{"formula": "RuSr2S4", "sg": "I4/mmm, no. 139", "case": "at 4 GPa", "xc": "PBEsol+DMFT", "coefficient of the T-linear term in the electronic heat capacity [mJ/(mol K²)]": 12.831}
{"formula": "Ni14FeMo", "sg": "P4/mmm, no. 123", "xc": "r²SCAN", "energy above the hull (EAH) [meV atom⁻¹]": 43, "cohesive energy (E_coh) [eV per atom]": 4.72, "DOS at the Fermi level [per eV per atom]": 1.11, "Sommerfeld constant without mass enhancement [mJ/(mol K²)]": 41.8, "ρ [g/cm3]": 9.28}